Calculated properties

Calculations on Mo2OF8 in C2/m with r²SCAN+U+rVV10 yield a quadrupole coupling size (O) of 1.63 MHz and a highest NQR line (O) of 0.443 MHz.
Calculations on Ti5CuZn2 in I4/mmm with r2SCAN yield a quadrupole coupling size (Zn) of 13.3 MHz and a highest NQR line (Zn) of 4.00 MHz.
Calculations on Zr2AuGe2 in P4/mbm with r2SCAN yield a quadrupole coupling size (Ge) of 52.9 MHz and a highest NQR line (Ge) of 8.81 MHz.
Calculations on BaCu2Sb2Se6 in P-1 with r²SCAN+rVV10 yield a quadrupole coupling size (Cu) of 52.9 MHz, a highest NQR line (Cu) of 26.8 MHz, a field gradient Vzz (Sb) of -13.3 ×10²¹ V/m², a field gradient's asymmetry (Sb) of 0.87, a quadrupole coupling size (Sb) of 174 MHz and a highest NQR line (Sb) of 47.1 MHz.
With r2SCAN, we obtain for CaZnOS in P63mc a quadrupole coupling size (Zn) of 18.0 MHz, a highest NQR line (Zn) of 5.41 MHz, a field gradient Vzz (O) of 5.05 ×10²¹ V/m², a field gradient's asymmetry (O) of 0.00, a quadrupole coupling size (O) of 3.13 MHz and a highest NQR line (O) of 0.938 MHz.
With r2SCAN, we obtain for CaIrZn2 in Cmcm a quadrupole coupling size (Zn) of 15.2 MHz and a highest NQR line (Zn) of 4.54 MHz.
Calculations on matlockite-type gadolinium oxychloride with r2SCAN yield a quadrupole coupling size (O) of 0.142 MHz, a highest NQR line (O) of 0.043 MHz, a field gradient Vzz (Cl) of -0.67 ×10²¹ V/m², a field gradient's asymmetry (Cl) of 0.00, a quadrupole coupling size (Cl) of 1.33 MHz and a highest NQR line (Cl) of 0.665 MHz.
With r²SCAN+U, we obtain for Ba2La2NiW2O12 in R-3m a quadrupole coupling size (La) of 49.3 MHz, a highest NQR line (La) of 10.6 MHz, a field gradient Vzz (Ni) of 0.014 ×10²¹ V/m², a field gradient's asymmetry (Ni) of 0.00, a quadrupole coupling size (Ni) of 0.054 MHz and a highest NQR line (Ni) of 0.027 MHz.
Calculations on Hf2TiTe4 in C2/m with r²SCAN+rVV10 yield a quadrupole coupling size (Ti) of 19.4 MHz and a highest NQR line (Ti) of 4.17 MHz.
Calculations on MgZr2Ir5B2 in P4/mbm with r2SCAN yield a quadrupole coupling size (Zr) of 9.07 MHz, a highest NQR line (Zr) of 2.65 MHz, a field gradient's asymmetry (B) of 0.82 and a highest NQR line (B) of 0.163 MHz.
Calculations on Sc2TaGe2 in P4/mbm with r2SCAN yield a quadrupole coupling size (Ta) of 1408 MHz, a highest NQR line (Ta) of 302 MHz, a field gradient Vzz (Ge) of 7.43 ×10²¹ V/m², a field gradient's asymmetry (Ge) of 0.77, a quadrupole coupling size (Ge) of 35.2 MHz and a highest NQR line (Ge) of 5.58 MHz.
Calculations on Cu2Al in Cmcm with r2SCAN yield a quadrupole coupling size (Al) of 1.46 MHz and a highest NQR line (Al) of 0.432 MHz.
With r2SCAN, we obtain for LuBiO4 in C2/c a quadrupole coupling size (Bi) of 204 MHz and a highest NQR line (Bi) of 33.9 MHz.
Calculations on Ti2FeCoIr2In2 in P-4m2 with r2SCAN yield a quadrupole coupling size (In) of 21.1 MHz and a highest NQR line (In) of 3.44 MHz.
Calculations on Ca4ScTa3N8 in R-3m with r2SCAN yield a quadrupole coupling size (Ta) of 687 MHz and a highest NQR line (Ta) of 147 MHz.
Calculations on K2CoAgH6 in P-3m1 with r2SCAN yield a quadrupole coupling size (Co) of 18.2 MHz, a highest NQR line (Co) of 3.90 MHz, a field gradient Vzz (Ag) of -21.2 ×10²¹ V/m², a field gradient's asymmetry (Ag) of 0.00, a field gradient Vzz (H) of 0.94 ×10²¹ V/m² and a field gradient's asymmetry (H) of 0.12.